DFT results

- SrLaSbTe [R3m]: HSE06 electronic permittivity 8.81, refractive index 2.97, birefringence 0.208, reflectance below the gap 0.246, electronic polarisability 25.0 Å³ per formula unit
- ordered Ta₂.₅Nb₀.₅Sn [P4̄m2]: r2SCAN colour CIELAB (L*) 79, colour CIELAB (a*) -1, colour CIELAB (b*) 4, colour CIELAB (C*) 4
- C₈H₈Ag₂N₆O₁₁Zn [P1̄]: r²SCAN+rVV10 bulk over shear modulus 3.33, longitudinal sound speed 4.25 km/s, transverse sound speed 1.97 km/s, mean sound speed 2.21 km/s, Debye temperature 306 K, minimum lattice thermal conductivity 0.98 W/(m K)
- CaMg₃Zn₃ [P2₁/m]: r2SCAN absorption of a small sphere in water (400 to 700 nm) 13 μm²/μm³, absorption of a small sphere in water (700 to 1350 nm) 3.4 μm²/μm³
- SbScTi [I4/mmm]: r2SCAN quadrupole coupling size (Ti) 18.2 MHz, highest NQR line (Ti) 3.88 MHz, field gradient Vzz (Sb) 1.16 ×10²¹ V/m², field gradient's asymmetry (Sb) 0.89, quadrupole coupling size (Sb) 15.2 MHz, highest NQR line (Sb) 4.09 MHz
- H₄La₂S [R3̄m]: r²SCAN shifted to the HSE06 gap onset of direct absorption at 1 per μm 3.16 eV, calculated onset above band gap 0.36 eV, onset of direct absorption at 10 per μm 3.85 eV, direct absorption at 589 nm 0.00 per μm, efficiency of an ideal solar cell 0.5 μm thick by direct absorption 3.6 %
- Br₈Ge₂MnTl [P1̄]: r²SCAN+U+rVV10 electron mass within layers 4.2 m_e, electron density of states mass 6.0 m_e, effective density of conduction states at 300 K 3.7e+20 per cm³, distance to the next conduction band of its spin 2.80 eV, distance to the conduction bottom of the other spin 2.32 eV, hole mass 1.1 m_e
- AcSrZn₂ [Fm3̄m]: r2SCAN formation energy -0.24 eV per atom
- AlGaPt₂Zr₂ [P6̄m2]: PBEsol formation energy -0.97 eV per atom
- 4H-CdBr₂(0001) [4H polytype]/rhombohedral Sr₂NI(0001): r²SCAN+rVV10 with HSE06 band edges valence offset (film less substrate) -1.81 eV, conduction offset (film less substrate) -0.725 eV
- CuHf₄N₂S [P6̄m2]: optB88-vdW density of states within about 0.2 eV of the Fermi level 0.474 states/eV per atom
- Ba3Si4P6 [P21/m], O on P's site, site 4f at 0.29 0.0 0.18: HSE06 transition level above valence band (+1/0) 1.08 eV, transition level below conduction band (+1/0) 0.00 eV